DFT results

PET-OMat-S (machine-learned potential) predicts that trigonal Ti-Nb-W-Co compound TiNbW2Co8 in P3m1 has a unit-cell volume (Z = 1) of 146.6 Å³.

DFT-PBEsol gives orthorhombic Zr-Rh-Ni compound Zr2Rh3Ni3 in Pmmm a unit-cell volume of 110.7 Å³ and a number of atoms in the cell of 8.

PET-MAD-S 1.6 (machine-learned potential) gives monoclinic yttrium tin telluride (Y2SnTe4) in C2/m a unit-cell volume of 501.0 Å³ and a number of formula units Z of 2.

DFT-r2SCAN gives orthorhombic Cu2GeTe2Se in Cmc2_1 a unit-cell volume (24 atoms) of 600.0 Å³ and a volume per atom of 25.00 Å³.

r²SCAN+D3(BJ) predicts that TiSe3 in P21/m has a unit-cell volume (Z = 2) of 172.4 Å³.

DFT-r2SCAN predicts that orthorhombic Sn2SbAs5 in Fmm2 has a unit-cell volume of 778.4 Å³ and a number of formula units Z of 4.

DFT-r2SCAN predicts that orthorhombic UPS in Pmma has a unit-cell volume (Z = 4) of 243.1 Å³.

SevenNet-0 (machine-learned potential) predicts that tetragonal aluminum tantalum sulfide (AlTaS4) in I4_1md has a unit-cell volume (Z = 4) of 483.4 Å³ and a volume per atom of 20.14 Å³.

DFT-r2SCAN gives orthorhombic indium titanium oxide (InTiO) in Cmc2_1 a unit-cell volume (156 atoms) of 2418 Å³.

r²SCAN+rVV10 predicts that rhombohedral Mg-Cu-Zn compound Mg2Cu3Zn in R-3m has a unit-cell volume (hexagonal axes, Z = 3) of 257.0 Å³.

DFT-PBEsol gives hexagonal vanadium aluminum carbide (V3AlC2) in P6_3/mmc a unit-cell volume (12 atoms) of 128.2 Å³ and a volume per atom of 10.68 Å³.

r²SCAN+rVV10 predicts that monoclinic C6H8Br2Cl4N4Pd in C2/c has a unit-cell volume (100 atoms) of 1485 Å³.

DFT-r2SCAN predicts that cubic Ta-V-Pt compound Ta6VPt in Pm-3 has a unit-cell volume (Z = 1) of 137.7 Å³.

rigid-ion Morse (force field) predicts that GeSi3O8 in P3 has a unit-cell volume of 211.5 Å³ and a number of formula units Z of 1.

r²SCAN+rVV10 gives trigonal TiSeS in P-3m1 a unit-cell volume of 124.3 Å³ and a number of atoms in the cell of 6.

DFT-r2SCAN gives TaSi2 in P6/mmm a unit-cell volume (3 atoms) of 43.42 Å³.

rSCAN gives trigonal Ti6CN5 in P-31m a unit-cell volume (12 atoms) of 115.2 Å³ and a volume per atom of 9.598 Å³.

PET-OMAD-S (machine-learned potential) predicts that In3Ga2AlP6 in Cm has a unit-cell volume of 545.9 Å³ and a number of atoms in the cell of 24.

SevenNet-0 (machine-learned potential) gives SrAl2SnO6 in R32 a unit-cell volume (hexagonal axes, Z = 3) of 321.5 Å³ and a volume per atom of 10.72 Å³.

PET-OMat-S (machine-learned potential) gives monoclinic Zn-Cu compound ZnCu4 in C2/m a unit-cell volume of 122.7 Å³, a number of formula units Z of 2 and a volume per atom of 12.27 Å³.

r²SCAN+rVV10 gives orthorhombic strontium hafnium sulfide in Pnma a unit-cell volume (20 atoms) of 448.2 Å³.

DFT-r2SCAN gives Rb3Ta(O2)4 in I-42m a unit-cell volume of 401.8 Å³ and a number of atoms in the cell of 24.

DFT-r2SCAN gives monoclinic Be2Mg2Se3S in Cm a unit-cell volume (16 atoms) of 328.8 Å³.

DFT-r2SCAN gives Pd3P in Pnma a unit-cell volume of 234.4 Å³ and a number of atoms in the cell of 16.

PET-OMAD-S+D3(BJ) (machine-learned potential) gives rhombohedral CdZnSSe in R3m a unit-cell volume (hexagonal axes) of 273.7 Å³, a number of formula units Z of 3 and a volume per atom of 22.81 Å³.

DFT-r2SCAN gives hexagonal Ag-Hg compound Ag2Hg in P6/mmm a unit-cell volume (3 atoms) of 57.18 Å³.

DFT (LDA) gives Mg2Ga2S2Se3 in P-3m1 a unit-cell volume (9 atoms) of 194.0 Å³.

vdW-DF-cx predicts that BAs in Fmm2 has a unit-cell volume (Z = 4) of 150.6 Å³.

DFT-r2SCAN gives cubic beryllium aluminate in Fd-3m a unit-cell volume (56 atoms) of 454.7 Å³.

GFN1-xTB (tight binding) predicts that Al3P2As in P3m1 has a unit-cell volume (Z = 1) of 128.7 Å³.

DFT-PBEsol predicts that orthorhombic potassium palladium oxide (K2PdO2) in Immm has a unit-cell volume of 168.8 Å³ and a number of atoms in the cell of 10.

r²SCAN+rVV10 predicts that rhombohedral potassium cadmium arsenide (KCd4As3) in R-3m has a unit-cell volume (hexagonal axes, 24 atoms) of 619.9 Å³.